First-principles data

Sr2MnSi2O7 in P-421m
functional: r2SCAN meta-GGA
volume of the conventional unit cell (24 atoms): 340.8 Å³